Calculated properties

| compound | symmetry | case | theory | electronic specific heat coefficient [mJ/(mol K²)] |
|---|---|---|---|---|
| Ta2Cr3Ru intermetallic | R-3m | - | PBEsol+DMFT | 26.838 |
| VHf2S2Se4 | Cm | biaxially strained by +1% in the (001) plane | PBEsol+DMFT | 57.357 |